Simulation summary

1. Pd3P4S2 (P2_1/c): r²SCAN+rVV10 unit-cell volume (18 atoms) 318.2 Å³, volume per atom 17.68 Å³